We ran TM on TaCo2Al (Fm-3m) and found that its cell volume V is 205.8 Å³ and its number of atoms in the cell is 16.
When AgHg2GaTe4 (I-42m) is calculated with DFT-LDA, the cell volume is 505.6 Å³ and the number of atoms in the cell is 16.
We ran SG4 on Sr2IrPtGe6 (Amm2) and found that its volume of the unit cell is 399.1 Å³ and its number of formula units Z is 2.
When Rb3YAc2O6 (C2/m) is calculated with r²SCAN, the unit cell volume is 477.1 Å³ and the number of atoms in the cell is 24.
We ran optB88-vdW on Ta3S2 (I4/mmm) and found that its volume of the conventional unit cell is 178.3 Å³ and its number of formula units Z is 2.
When SrCaPd2 (P4/mmm) is calculated with r²SCAN, the unit cell volume is 93.84 Å³, the number of formula units Z is 1 and the volume per atom is 23.46 Å³.
We ran GGA-PBE on PdTe2 (P-3m1) and found that its conventional cell volume (3 atoms) is 75.90 Å³.
We ran HSE on Cu3YAl2O6 (C2/m) and found that its unit cell volume is 277.4 Å³ and its number of formula units Z is 2.